First-principles data

According to r2SCAN meta-GGA, Pd2AsTe (P21/c) has a volume of 19.7 A^3/atom.
According to r2SCAN meta-GGA, orthorhombic Y$_3$CAs (Cmcm) has a N(E$_F$) of 0.44 per eV per atom.
According to r2SCAN + spin-orbit coupling, monoclinic Na$_2$Tl$_2$P$_2$S$_6$ (C2/m) has a band gap E$_g$ including spin-orbit coupling (r2SCAN) of 1.93 eV.
At the r2SCAN+U shifted to the HSE06 gap level, Sr4Ca4Mn7TiO24 (Cm) shows a b-axis refractive index at 589 nm of 2.85, a refractive index at 589 nm nearly normal to the bc plane of 2.88 and a n at 589 nm along the indicatrix axis 8° from the crystallographic c axis of 2.90.